Computed values

FFeO4P (C2/c, No. 15); r2SCAN+U; 3d-projected local density of states at the Fermi level per eV per iron atom 0.12; 3p-projected local density of states at the Fermi level per eV per phosphorus atom 0.003; 2p-projected local density of states at the Fermi level per eV per oxygen atom 0.39; 2p-projected local density of states at the Fermi level per eV per fluorine atom 0.082
FeGaMn2 (P4/mmm, No. 123); DFT (r2SCAN); cell volume per atom 13.3 Å3/atom
NiPt2Rh (P4/mmm, No. 123); DFT (r2SCAN); cell volume per atom 13.9 Å3/atom
MoO2 (molybdenum dioxide) (P63/mmc, No. 194), temperature: 300; Boltzmann equation in r2SCAN+D4; Tr(κL)/3 at 300 K from DFT (r2SCAN) and the Boltzmann transport equation 143.20 W/mK; lattice thermal conductivity along the least conductive direction at 300 K (dispersion-corrected r2SCAN) 2.99 W/mK; ratio of maximum to minimum directional lattice thermal conductivity at 300 K from the Boltzmann transport equation with the r2SCAN functional 71.30; mean phonon Γ/ω (r2SCAN+vdW, 300 K) 0.4 %; fractional contribution of intermode tunnelling to κph at T = 300 K from the phonon Boltzmann equation in r2SCAN 0.03 %
SrGaAlS4 (P4/nbm), S vacancy; DD-RSH-CAM (remark: further charges may be stable); (2+/0) defect level above the top of the valence band 2.15 eV; (2+/0) defect level below the bottom of the conduction band 2.51 eV
NiPdPt (Cmcm, No. 63); DFT (r2SCAN); electric field gradient Vzz at Ni 1.08 ×10²¹ V/m²; modulus of the nickel nuclear quadrupole coupling e²Qq/h 4.22 MHz; highest zero-field quadrupole resonance frequency of the Ni nuclei 2.11 MHz; electric field gradient Vzz at Pd 1.76 ×10²¹ V/m²; asymmetry parameter η of the Pd EFG tensor 0.00
a-Al–Mg–O (28.6 at.% Al, 14.3 at.% Mg and 57.1 at.% O), interstitial O (O_{i}), mean over sites; DFT (r2SCAN) (remark: the same calculation in HSE06 failed its lab check; a learned potential made the glass); (0/-) defect level above the top of the valence band 0.67 eV; (-/2-) defect level above the top of the valence band 1.09 eV; (0/2-) defect level above the top of the valence band 0.88 eV
B2 MgSc, (210) surface plane; DFT (r2SCAN); E_surf 1.17 J/m2
C2H4O2N2 (P21/c, No. 14); r2SCAN+rVV10; E_hull 232 meV atom⁻¹; cohesive energy 4.46 eV atom⁻¹; density ρ 1.71 g cm⁻³
GaNY3 (Pm-3m, No. 221); DFT (r2SCAN); formation energy from the elements -1.17 eV atom⁻¹
GaAs (gallium arsenide), Si–Be defect pair (SiAs–BeGa); DFT (r2SCAN); lowest energy found at a separation of 4.7 Å relative to the nearest-neighbor pair (charge state -2) -0.35 eV
Mn2TiSnO6 (R3); hybrid DFT (HSE06); calculated minimum vertical gap between the valence and conduction bands 3.33 eV; calculated band gap including spin-orbit coupling 3.11 eV
L10 FePd (P4/mmm), (101) surface; RPA, on RPBE's structures; ΔE_H* (RPA) -0.27 eV
FeLiO8W2 (C2/c, No. 15); r2SCAN+U; elastic constant C11 197 GPa; elastic constant C12 74.2 GPa; elastic constant C13 75.0 GPa; elastic constant C22 185 GPa; elastic constant C23 75.8 GPa; elastic constant C33 255 GPa
Al4Cu3La2Pt (P-4m2, No. 115); DFT (r2SCAN); incompressibility 94 GPa
Pt63Bi (Fm-3m); DFT (r2SCAN); cell volume per atom 15.4 Å3/atom